Calculated properties

With r2SCAN meta-GGA, we obtain for NaLiO (#129) a ΔH$_f$ of -1.6 eV/atom.

Calculations on Hf2Zr13 (P-1) with r2SCAN meta-GGA yield a N_5d(E$_F$) of Hf in states/(eV·Hf atom) of 0.66 and a N_4d(E$_F$) of Zr in states/(eV·Zr atom) of 0.74.

Calculations on Cs$_3$NaZn$_2$Cl$_8$ (#164) with r2SCAN+rVV10 yield a hole effective mass m$_h$* in the (001) plane of 5.2 m0 and a hole eff. mass (c direction) of 42 m0.

With r2SCAN meta-GGA, we obtain for a neutral P vacancy in CaNi2P2 (I4/mmm) (P-rich) a formation enthalpy of 2.8 eV.

Calculations on Ac$_2$(CN$_2$)NI (#65) with HSE06 hybrid DFT yield a computed smallest direct band-gap energy E$_g$,dir of 3.06 eV, a computed band gap with SOC of 2.35 eV and a computed spin-orbit-corrected direct band-gap energy of 3.02 eV.

With HSE06 hybrid DFT, we obtain for Co3(AsO4)2 (P21/c) a size of the largest magnetic moment inside any cobalt atomic sphere of 2.62 Bohr magnetons.

Calculations on Ni$_2$MnTi$_3$(PO$_4$)$_6$ (#146) with r2SCAN+U yield an E$_{hull}$ of 36 meV per atom and a theoretical density of 3.38 g cm⁻³.

Calculations on a vacancy on the mercury sublattice in HgZn$_2$S$_3$ (#43) (at the allowed chemical potentials that minimize its formation energy) with r2SCAN with HSE06 band edges yield an E$_{form}$ at the VBM (q = +4) of 0.88 eV, an E$_{form}$ at the VBM (q = +2) of 1.21 eV, an E$_{form}$ at the VBM (q = +1) of 2.42 eV, an E$_{form}$ at the VBM (q = 0) of 2.12 eV, an E$_{form}$ at the VBM (q = -1) of 2.85 eV and an E$_{form}$ at the VBM (q = -2) of 3.67 eV.

With r2SCAN with spin–orbit coupling, we obtain for RbLuBeSe$_3$ (#63) a spin splitting of the valence band of 0.00 meV, a spin-splitting coefficient α$_{VB}$ of 0.00 eV Å, a spin-splitting energy ΔE (CB) of 0.00 meV and a SOC-induced spin-splitting parameter α (conduction band) of 0.00 eV Å.

With r2SCAN meta-GGA, we obtain for Ba4IrO6 (R-3c) a maximum integrated spin magnetization within an atomic sphere of 0.46 Bohr magnetons and an altermagnetic stabilisation energy, min E$_{other}$ − min E$_{AM}$ of -3.5 meV per magnetic atom.

With r2SCAN meta-GGA, we obtain for a randomly substituted solid solution of AgCuCdGeS$_4$ (#31) a ΔH$_f$ of -0.5 eV/atom.

Calculations on the (310) surface of SrCu$_4$Sn$_2$ (#140) (outermost layer Cu, subsurface Sn) with r2SCAN meta-GGA yield a specific surface energy of 0.9 J/m^2.